Simulation summary

Q: What does r²SCAN+rVV10 give for C3H5CuIN3S (space group P21/c)?
A: The bulk modulus K is 15 GPa.

Q: What does r²SCAN give for MgZr4C3 (space group R-3m)?
A: The bulk modulus K is 124 GPa.

Q: What does r²SCAN give for YNiAl5 (space group P4/mmm)?
A: The bulk modulus K is 97 GPa.

Task: estimate the r²SCAN result for YFe8Al4 (space group I4/mmm).
Answer: bulk modulus K 121 GPa